DFT results

HSEsol predicts that IrB (F-43m) has a static permittivity of 47.7.
r2SCAN predicts that Na4MgSi2Se6 (C2) (-3% uniaxial strain along [100], other dimensions held) has an energy relative to the unstrained cell of 4.850 meV/atom and a uniaxial stress, positive in tension of -2.260 GPa.
r2SCAN gives hexagonal Ta$_{4}$MoS$_{8}$ (P6$_{3}$/mmc) (remark: metallic, and in good metals electrons carry most of the heat) a bulk over shear modulus of 1.38, a longitudinal sound speed of 5.09 km/s, a transverse sound speed of 3.09 km/s, a mean sound speed of 3.41 km/s, a Debye temperature of 386 K and a minimum lattice thermal conductivity of 0.91 W/(m K).
r²SCAN+U gives monoclinic K$_{2}$CrSnF$_{6}$ (C2/m) a Curie Weiss temperature of -4.0 K.
HSE06 gives orthorhombic Eu$_{3}$Ti$_{2}$O$_{5}$ (Immm) a sizes of the largest moments within atomic spheres (Eu) of 6.78 μB and a sizes of the largest moments within atomic spheres (Ti) of 0.15 μB.
r2SCAN gives triclinic YCuMo$_{2}$O$_{8}$ (P1) an elastic constant (C11) of 162 GPa, an elastic constant (C12) of 85.2 GPa, an elastic constant (C13) of 52.6 GPa, an elastic constant (C22) of 216 GPa, an elastic constant (C23) of 81.4 GPa and an elastic constant (C33) of 105 GPa.
a dielectric-dependent hybrid+SOC predicts that the β-Ga$_{2}$O$_{3}$–β-AlIn$_{0.25}$Ga$_{0.75}$O$_{3}$ heterointerface, strained to β-AlIn$_{0.25}$Ga$_{0.75}$O$_{3}$ ($\bar{2}$01) has an electron barrier from the first layer into the second of 0.644 eV, a calculated first layer's gap of 5.101 eV and a calculated second layer's gap of 5.769 eV.
rev-vdW-DF2 predicts that tetragonal PtPd$_{2}$Al (P4/mmm) has an energy of formation of -0.63 eV per atom.
r2SCAN predicts that Sr3Cu2O5 (Immm) has a mean field temperature of 430 K, a Curie Weiss temperature of -297 K, a magnon bandwidth of 401 meV and a fastest magnon speed of 230 km/s.
r2SCAN gives trigonal Ti$_{3}$CrGa$_{2}$C$_{2}$ (P3m1) a field gradient Vzz (Cr) of 1.10 ×10²¹ V/m², a field gradient's asymmetry (Cr) of 0.98, a quadrupole coupling size (Cr) of 3.99 MHz and a highest NQR line (Cr) of 2.30 MHz.
r²SCAN+rVV10 gives EuBi2 (Cmcm) a log moment slope with log volume of 0.02 and a hydrostatic bulk modulus of 42.6 GPa.
r2SCAN gives antiperovskite Ce$_{3}$AlN(110) (outermost layer CeAlN, subsurface 2 Ce) a work function of 2.61 eV.